Within BEEF-vdW, BaMn<sub>2</sub>Sb<sub>2</sub> (I4/mmm) (remark: in its own antiferromagnetic order) is found to have a magnetic moment per formula unit of 0.00 μB.
Within HSE, CsAu (Fm-3m) is found to have a net moment of 0.00 μB/formula unit.
Within r²SCAN, Ta<sub>4</sub>Si (P4/mbm) is found to have a total magnetization of 0.00 μB per formula unit.
Ba<sub>20</sub>AgW<sub>6</sub>ReO<sub>42</sub> (R-3) was studied in r²SCANh, where its net moment per formula unit equals 0.00 μB.
Within r²SCAN+rVV10, Cu2Ga2TaSe5 (R-3m) is found to have a total magnetic moment per formula unit of 0.00 μB.
KReO<sub>2</sub>F<sub>4</sub> (P-42<sub>1</sub>m) was studied in r²SCAN+rVV10, where its net moment per formula unit equals 0.00 μB.
Within r²SCAN+U, Na<sub>2</sub>AgPuI<sub>6</sub> (R3) is found to have a magnetic moment per formula unit of 5.0 μB.
Within r²SCAN, Y<sub>6</sub>RuIn<sub>3</sub> (P2<sub>1</sub>/m) is found to have a net magnetic moment of 0.00 μB/formula unit.
AuAlSe<sub>2</sub> (Ibam) was studied in r²SCAN+D4, where its magnetic moment per formula unit equals 0.00 μB.
Zr<sub>3</sub>TeI<sub>7</sub> (P3m1) was studied in r²SCAN+rVV10, where its total magnetic moment per formula unit equals 3.00 μB.
RbNa<sub>2</sub>Al<sub>4</sub>Ti<sub>6</sub>N<sub>13</sub> (P3m1) was studied in r²SCAN+rVV10, where its net magnetic moment equals 0.00 μB/formula unit.
Within GGA-PBEsol, Sc<sub>2</sub>VN<sub>3</sub> (Immm) is found to have a net magnetic moment of 0.00 μB/formula unit.